We ran DFT (r2SCAN) on BaBe(PO4)F in Cc (remark: signs depend on the cell's orientation) and found that its piezoelectric stress coefficient (e31) is 0.07 C/m², its piezoelectric stress coefficient (e32) is -0.10 C/m², its piezoelectric stress coefficient (e33) is 0.24 C/m² and its piezoelectric stress coefficient (e35) is 0.07 C/m².
We ran DFT (r2SCAN) on magnesium zinc tin fluoride (MgZnSnF6) in P312, trigonal (remark: signs depend on the cell's orientation) and found that its piezoelectric stress coefficient (e14) is -0.17 C/m² and its piezoelectric stress coefficient (e22) is -0.38 C/m².
We ran DFT (r2SCAN) on zirconium titanium tin oxide (Zr2TiSnO8) in P2, monoclinic (remark: signs depend on the cell's orientation) and found that its piezoelectric stress coefficient (e34) is -0.21 C/m² and its piezoelectric stress coefficient (e36) is 0.52 C/m².
We ran DFT (r2SCAN) on tetragonal lead(II) tellurite (remark: signs depend on the cell's orientation) and found that its piezoelectric stress coefficient (e14) is 0.05 C/m², its piezoelectric stress coefficient (e15) is 0.39 C/m², its piezoelectric stress coefficient (e31) is -0.55 C/m² and its piezoelectric stress coefficient (e33) is 0.16 C/m².
When C4H6FN3Zn in I-42d, tetragonal is calculated with r²SCAN+rVV10 and r²SCAN (remark: signs depend on the cell's orientation), the piezoelectric stress coefficient (e14) is 0.00 C/m² and the piezoelectric stress coefficient (e36) is -0.05 C/m².
We ran r²SCAN+rVV10 and r²SCAN on HgCdS2 in Pmn21 (remark: signs depend on the cell's orientation) and found that its piezoelectric stress coefficient (e15) is 0.31 C/m², its piezoelectric stress coefficient (e24) is 0.28 C/m², its piezoelectric stress coefficient (e31) is 0.39 C/m², its piezoelectric stress coefficient (e32) is 0.36 C/m² and its piezoelectric stress coefficient (e33) is -0.62 C/m².
When SrCaLaBiO6 in Pc, monoclinic is calculated with DFT (r2SCAN) (remark: signs depend on the cell's orientation), the piezoelectric stress coefficient (e11) is 0.26 C/m², the piezoelectric stress coefficient (e12) is 0.11 C/m², the piezoelectric stress coefficient (e13) is -0.05 C/m², the piezoelectric stress coefficient (e15) is 0.11 C/m², the piezoelectric stress coefficient (e24) is -0.17 C/m² and the piezoelectric stress coefficient (e26) is -0.01 C/m².
We ran r²SCAN+rVV10 and r²SCAN on Sr2ZnAs2 in Cmc21 (remark: signs depend on the cell's orientation) and found that its piezoelectric stress coefficient (e15) is -0.08 C/m², its piezoelectric stress coefficient (e24) is -0.47 C/m², its piezoelectric stress coefficient (e31) is -0.02 C/m², its piezoelectric stress coefficient (e32) is -0.84 C/m² and its piezoelectric stress coefficient (e33) is 0.92 C/m².
We ran r²SCAN+rVV10 and HSE06 on manganese gallium aluminum selenide (MnGaAlSe4) in I-4, tetragonal (remark: signs depend on the cell's orientation) and found that its piezoelectric stress coefficient (e14) is 0.08 C/m², its piezoelectric stress coefficient (e15) is -0.01 C/m², its piezoelectric stress coefficient (e31) is -0.03 C/m² and its piezoelectric stress coefficient (e36) is 0.15 C/m².
We ran DFT (r2SCAN) on magnesium cadmium sulfide (Mg2CdS3) in Fdd2, orthorhombic (remark: signs depend on the cell's orientation) and found that its piezoelectric stress coefficient (e15) is 0.30 C/m², its piezoelectric stress coefficient (e24) is -0.30 C/m², its piezoelectric stress coefficient (e31) is 0.30 C/m², its piezoelectric stress coefficient (e32) is -0.30 C/m² and its piezoelectric stress coefficient (e33) is 0.00 C/m².
We ran r²SCAN+U and HSE06 on zinc cobalt aluminum oxide (Zn3CoAl8O16) in P-4m2, tetragonal (remark: signs depend on the cell's orientation) and found that its piezoelectric stress coefficient (e15) is -0.01 C/m² and its piezoelectric stress coefficient (e31) is -0.01 C/m².
When EuMgH4 in Cmc21 is calculated with r²SCAN and HSE06 (remark: signs depend on the cell's orientation), the piezoelectric stress coefficient (e15) is -0.15 C/m², the piezoelectric stress coefficient (e24) is 0.15 C/m², the piezoelectric stress coefficient (e31) is 0.40 C/m², the piezoelectric stress coefficient (e32) is -0.13 C/m² and the piezoelectric stress coefficient (e33) is -0.62 C/m².
We ran DFT (r2SCAN) on Zr3O3N2 in Cm (remark: signs depend on the cell's orientation) and found that its piezoelectric stress coefficient (e31) is 0.03 C/m², its piezoelectric stress coefficient (e32) is 0.11 C/m², its piezoelectric stress coefficient (e33) is 0.28 C/m² and its piezoelectric stress coefficient (e35) is -0.01 C/m².
When sulvanite Cu3VS4 in P-43m is calculated with DFT (r2SCAN) (remark: signs depend on the cell's orientation), the piezoelectric stress coefficient (e14) is -0.10 C/m².
We ran DFT (r2SCAN) on ZnAl4As4Se in R3m, rhombohedral (remark: signs depend on the cell's orientation) and found that its piezoelectric stress coefficient (e15) is 0.05 C/m², its piezoelectric stress coefficient (e22) is 0.05 C/m², its piezoelectric stress coefficient (e31) is 0.07 C/m² and its piezoelectric stress coefficient (e33) is 0.00 C/m².
We ran r²SCAN+rVV10 and r²SCAN on Ba2MgSb2 in Cmc21 (remark: signs depend on the cell's orientation) and found that its piezoelectric stress coefficient (e15) is -0.03 C/m², its piezoelectric stress coefficient (e24) is -0.27 C/m², its piezoelectric stress coefficient (e31) is 0.03 C/m², its piezoelectric stress coefficient (e32) is -0.33 C/m² and its piezoelectric stress coefficient (e33) is 0.45 C/m².
When lanthanum magnesium aluminum sulfide (La3MgAlS7) in P63, hexagonal is calculated with DFT (r2SCAN) (remark: signs depend on the cell's orientation), the piezoelectric stress coefficient (e14) is -0.03 C/m², the piezoelectric stress coefficient (e15) is 0.09 C/m², the piezoelectric stress coefficient (e31) is 0.08 C/m² and the piezoelectric stress coefficient (e33) is -1.70 C/m².
When Zn2SeS in R3m is calculated with DFT (r2SCAN) (remark: signs depend on the cell's orientation), the piezoelectric stress coefficient (e15) is -0.03 C/m², the piezoelectric stress coefficient (e22) is -0.04 C/m², the piezoelectric stress coefficient (e31) is -0.02 C/m² and the piezoelectric stress coefficient (e33) is 0.08 C/m².
When yttrium bismuth magnesium oxide (YBiMg2O6) in R3, rhombohedral is calculated with DFT (r2SCAN) (remark: signs depend on the cell's orientation), the piezoelectric stress coefficient (e11) is -0.32 C/m², the piezoelectric stress coefficient (e14) is 0.00 C/m², the piezoelectric stress coefficient (e15) is -0.01 C/m², the piezoelectric stress coefficient (e22) is 0.13 C/m², the piezoelectric stress coefficient (e31) is -0.60 C/m² and the piezoelectric stress coefficient (e33) is -1.26 C/m².
When Cd2OS in Cmc21 is calculated with DFT (r2SCAN) (remark: signs depend on the cell's orientation), the piezoelectric stress coefficient (e15) is 0.36 C/m², the piezoelectric stress coefficient (e24) is 0.42 C/m², the piezoelectric stress coefficient (e31) is 0.25 C/m², the piezoelectric stress coefficient (e32) is 0.33 C/m² and the piezoelectric stress coefficient (e33) is -1.40 C/m².
We ran r²SCAN+rVV10 and r²SCAN on Cd4TeSe3 in P-43m (remark: signs depend on the cell's orientation) and found that its piezoelectric stress coefficient (e14) is -0.18 C/m².
We ran DFT (r2SCAN) on SiO2 in C2221 (remark: signs depend on the cell's orientation) and found that its piezoelectric stress coefficient (e14) is -0.01 C/m², its piezoelectric stress coefficient (e25) is -0.13 C/m² and its piezoelectric stress coefficient (e36) is 0.02 C/m².
We ran r²SCAN and HSE06 on calcium copper platinum oxide (Ca7CuPt2O12) in C2, monoclinic (remark: signs depend on the cell's orientation) and found that its piezoelectric stress coefficient (e14) is -0.09 C/m², its piezoelectric stress coefficient (e16) is -0.22 C/m², its piezoelectric stress coefficient (e21) is -0.21 C/m², its piezoelectric stress coefficient (e22) is -0.45 C/m², its piezoelectric stress coefficient (e23) is -0.22 C/m² and its piezoelectric stress coefficient (e25) is -0.12 C/m².
We ran DFT (r2SCAN) on bismuth magnesium hafnium oxide (Bi2MgHfO6) in R3, rhombohedral (remark: signs depend on the cell's orientation) and found that its piezoelectric stress coefficient (e11) is -0.43 C/m², its piezoelectric stress coefficient (e14) is 0.28 C/m², its piezoelectric stress coefficient (e15) is 2.95 C/m², its piezoelectric stress coefficient (e22) is 1.90 C/m², its piezoelectric stress coefficient (e31) is 2.85 C/m² and its piezoelectric stress coefficient (e33) is 2.66 C/m².